Calculated properties

We ran GLLB-SC on BAl2N3 (space group P-3m1) and found that its theoretical VBM–CBM gap is 4.97 eV.
We ran HSE on LiCa2NTe (space group P4/mmm) and found that its theoretical Eg^dir is 1.31 eV.
When UPt4Ge12 (space group Im-3) is calculated with r²SCAN, the D_calc is 9.78 g/cc, the formation energy with respect to competing phases is 20 meV atom⁻¹, the cohesive energy of the solid is 4.72 eV/atom and the DOS at the Fermi level is 0.51 per eV per atom.
When Zr2NbCN2 (space group I4mm) is calculated with GGA-PBE, the enthalpy of formation is -1.32 eV/atom.
We ran GGA-PBEsol on a neutral S vacancy (VS) in LiYS2 (space group R-3m) (28 atoms/cell) and found that its theoretical maximum bandgap in the neighbourhood of the Fermi energy is 1.864 eV and its theoretical occupied-unoccupied gap is 0.000 eV.
We ran PET-MAD-S 1.6 (machine-learned potential) on TaMo2 (space group I4/mmm) and found that its enthalpy of formation is -0.15 eV/atom.
We ran HSE on CrGeTe2 (space group P4/mmm) and found that its largest atomic magnetic moment is 3.99 μ_B, its magnetic polarization J is 0.48 T and its energy gain of the FM state over the most stable alternative spin configuration is 40 meV per magnetic atom.
We ran a test of r2SCAN's magnetic order (no splitting calculated) on PdF3 (space group R-3) and found that its HSE06-calculated average altermagnetic (AM) splitting of opposite-spin bands is 0.000 eV.
When Sc2Mg3Cd3 (space group R3m) is calculated with GGA-PBEsol, the magnetic moment is 0.00 μ_B/atom.
We ran r²SCAN on Mn6ZnBi6 (space group P-62m) and found that its enthalpy of formation is 0.04 eV/atom.
We ran GGA-PBEsol on AlB2-type TaB2 (under 2 GPa) and found that its density of states N(E) averaged over approximately EF ± 0.2 eV is 0.319 states/eV per atom, its mean Fermi velocity ⟨vF⟩ is 8.963 10⁵ m/s, its direction-averaged Drude plasma frequency is 9.280 eV, its ħω_p,ab is 9.165 eV, its c-axis Drude plasma frequency is 9.504 eV and its directionally averaged resistivity–mean free path product is 5.665 10⁻¹⁶ Ω m².
When Zr2TcAu (space group P4/mmm) is calculated with r²SCAN, the magnetic moment is 0.00 μ_B/atom.